## hexagonal S1 Te1 [P6_3mc]
WC results
remark: doubtful: it includes the strain energy of another functional's geometry
total energy with respect to the P1 structure: 418.7 meV per atom